DFT results

We ran r2SCAN+rVV10 on Ti2Se3S [Cm, monoclinic] and found that its conventional cell volume is 257.5 Å³ and its number of formula units Z is 2. When MoC [P3m1] is calculated with LDA, the conventional cell volume (20 atoms) is 228.9 Å³.